DFT results

Compound & Space group & Theory & Result \\
\hline
Co3Sn4 & C2/m & r2SCAN & total DOS at the Fermi energy calculated with SOC 0.50 per eV per atom \\
francium cadmium zinc fluoride Fr$_2$CdZn$_3$F$_{12}$ & No. 166 & r2SCAN & total DOS at the Fermi energy calculated with SOC 0.23 per eV per atom \\
Ta$_2$CrMn$_8$Al intermetallic & No. 8 & r2SCAN & total DOS at the Fermi energy calculated with SOC 0.59 per eV per atom; cohesion energy calculated with SO coupling 4.00 eV/atom \\
MnPt$_{15}$In$_4$ intermetallic & No. 123 & r2SCAN & total DOS at the Fermi energy calculated with SOC 0.77 per eV per atom \\
La$_3$CuAl$_3$Sn$_2$ intermetallic & No. 189 & r2SCAN & total DOS at the Fermi energy calculated with SOC 0.45 per eV per atom \\
Y$_5$PtGa$_2$ intermetallic & No. 140 & r2SCAN & total DOS at the Fermi energy calculated with SOC 0.77 per eV per atom \\
Hf$_2$Co$_2$Ir intermetallic & No. 127 & r2SCAN & total DOS at the Fermi energy calculated with SOC 0.70 per eV per atom; cohesion energy calculated with SO coupling 5.98 eV/atom \\
La$_2$RuCu$_3$Sn$_4$ intermetallic & No. 115 & r2SCAN & total DOS at the Fermi energy calculated with SOC 0.40 per eV per atom \\
Mg$_3$CuAu$_4$ intermetallic & No. 123 & r2SCAN & total DOS at the Fermi energy calculated with SOC 0.28 per eV per atom \\
Fe$_2$PtAu intermetallic & No. 123 & r2SCAN & total DOS at the Fermi energy calculated with SOC 0.63 per eV per atom \\
calcium iridium oxide CaIr$_2$O$_6$ & No. 62 & r2SCAN & total DOS at the Fermi energy calculated with SOC 0.50 per eV per atom; cohesion energy calculated with SO coupling 4.99 eV/atom \\
ytterbium nickel germanide YbNiGe & No. 62 & r2SCAN & total DOS at the Fermi energy calculated with SOC 1.83 per eV per atom \\
La3Ni3Sb4 & I-43d & r2SCAN & total DOS at the Fermi energy calculated with SOC 0.93 per eV per atom \\
Y6PtAu5 & Immm & r2SCAN & total DOS at the Fermi energy calculated with SOC 0.53 per eV per atom \\
bismuth iridium sulfide BiIrS$_2$ & No. 156 & r2SCAN+rVV10 & total DOS at the Fermi energy calculated with SOC 0.19 per eV per atom \\
LaIrCN & P4/nmm & r2SCAN & total DOS at the Fermi energy calculated with SOC 0.26 per eV per atom; cohesion energy calculated with SO coupling 6.26 eV/atom \\
CaPtZn & Cmcm & r2SCAN & total DOS at the Fermi energy calculated with SOC 0.38 per eV per atom; cohesion energy calculated with SO coupling 3.68 eV/atom \\
Au2ZnIn & P4mm & r2SCAN & total DOS at the Fermi energy calculated with SOC 0.25 per eV per atom \\
sodium ytterbium tantalum oxide Na$_3$YbTa$_4$O$_{12}$ & No. 6 & r2SCAN & total DOS at the Fermi energy calculated with SOC 0.31 per eV per atom \\
MnPtSb & F-43m & r2SCAN & total DOS at the Fermi energy calculated with SOC 0.30 per eV per atom \\
Hf$_4$PdZn intermetallic & No. 65 & r2SCAN & total DOS at the Fermi energy calculated with SOC 0.38 per eV per atom \\